Simulation summary

PET-OMat-S (machine-learned potential) predicts that tetragonal Fe5Co3Pd2 (P4/mmm, tetragonal) has a unit cell volume (Z = 1) of 124.4 Å³ and a volume per atom of 12.44 Å³. PBE predicts that Li2O (Fm-3m) has a unit cell volume (12 atoms) of 99.01 Å³ and a volume per atom of 8.251 Å³. MACE-MPA-0 (machine-learned potential) gives tetragonal Fe2Pt3Mn3 (P4mm, tetragonal) a unit cell volume (8 atoms) of 108.8 Å³ and a volume per atom of 13.60 Å³. r2SCAN predicts that orthorhombic SrSi6 (Cmcm, orthorhombic) has a unit cell volume of 539.8 Å³ and a number of atoms in the cell of 28. PW91 gives cubic perovskite barium metatitanate a unit cell volume of 65.13 Å³ and a number of formula units Z of 1. HSE06 predicts that tetragonal TlInSeBr6 (I-4, tetragonal) has a unit cell volume of 590.8 Å³ and a number of atoms in the cell of 18. r²SCAN+U predicts that tetragonal LaCo2AlO5 (P4/n, tetragonal) has a unit cell volume of 219.4 Å³ and a number of atoms in the cell of 18. r²SCAN+U predicts that rhombohedral Na2FeTeO6 (R3, rhombohedral) has a unit cell volume (hexagonal axes) of 367.5 Å³ and a number of formula units Z of 3.